First-principles data

Heusler TiCo2Al (Fm-3m) was studied in PBEsol, where its cell volume per atom equals 12.0 Å3/atom.
Na2ScSbS4 (P2/m) was studied in TM, where its cell volume per atom equals 20.9 Å3/atom.
Within PBEsol, CsCdCoH6 (P312) (at 6 GPa) is found to have a cell volume per atom of 11.6 Å3/atom.
Within GAM, Na2In3Br5 (C2/m) is found to have a cell volume per atom of 36.1 Å3/atom.
Within vdW-DF3-opt1, TaNbAsN (Pmm2) is found to have a cell volume per atom of 14.1 Å3/atom.
AgPbSn2Bi2 (P4bm) (no spin) was studied in r2SCAN+rVV10, where its cell volume per atom equals 28.5 Å3/atom.
Co2ZrIn (Fm-3m) was studied in r2SCAN, where its cell volume per atom equals 15.6 Å3/atom.
Within r2SCAN, Sc3Rh3SiP2 (P-62m) is found to have a cell volume per atom of 15.2 Å3/atom.
Within r2SCAN+rVV10, InClF2 (Cmcm) is found to have a cell volume per atom of 20.8 Å3/atom.
Within r2SCAN+rVV10, Ag2TeI8 (C2/m) is found to have a cell volume per atom of 41.0 Å3/atom.
Within PBEsol+D3(BJ), Ga4Pb (I4/m) is found to have a cell volume per atom of 19.4 Å3/atom.
CaRu2 (P6_3/mmc) was studied in r2SCAN, where its cell volume per atom equals 17.6 Å3/atom.
Within r2SCAN, CaNi2Rh3 (P6/mmm) is found to have a cell volume per atom of 15.5 Å3/atom.
Within r2SCAN+rVV10, Ra4AsBr4 (C2/m) is found to have a cell volume per atom of 44.1 Å3/atom.
Cu16OsSi7O24 (Pm) was studied in B3LYP, where its cell volume per atom equals 13.8 Å3/atom.
Tl2GaAl2N5 (I-4m2) was studied in TM, where its cell volume per atom equals 13.1 Å3/atom.